LiUNbO6 (P21/c, monoclinic) by DFT-r2SCAN -> phonon entropy at 50 K 12.6 J/(mol K), phonon entropy at 100 K 46.8 J/(mol K), phonon entropy at 200 K 121.5 J/(mol K), phonon entropy at 298 K 184.5 J/(mol K), phonon entropy at 600 K 319.5 J/(mol K), phonon entropy at 1000 K 428.4 J/(mol K)